Calculated properties

Task: estimate the HSE result for ZrGaAl2 (Fmmm).
Answer: cell volume V 279.8 Å³, number of atoms in the cell 16 and volume per atom 17.49 Å³

Q: What does r²SCAN give for TiTe4 (P4/mcc, No. 124)?
A: The conventional cell volume (10 atoms) is 302.1 Å³.

Q: What does GGA-PBEsol give for CuScSe2 (C2/m, No. 12)?
A: The unit-cell volume is 318.9 Å³, the number of formula units Z is 4 and the volume per atom is 19.93 Å³.

Task: estimate the GGA-PBEsol result for Ni6Fe5Cr (C2/m, No. 12) (remark: doubtful).
Answer: unit-cell volume (Z = 2) 257.9 Å³ and volume per atom 10.74 Å³

Q: What does MACE-MPA-0 (machine-learned potential) give for Zr4Hf (Immm, No. 71)?
A: The volume of the unit cell is 228.6 Å³ and the number of formula units Z is 2.

Task: estimate the r²SCAN result for MgGeO2(OH)2 (Pm).
Answer: unit cell volume (Z = 1) 62.96 Å³

Q: What does GGA-PBEsol give for SnSiO4 (Cmmm, No. 65)?
A: The cell volume is 119.5 Å³ and the number of formula units Z is 2.

Q: What does rVV10 give for AtBr2Cl (Cmc2_1, No. 36) (remark: doubtful: it relaxed to a cell whose proportions differ from the given one's by over 8%)?
A: The cell volume V is 537.0 Å³ and the number of formula units Z is 4.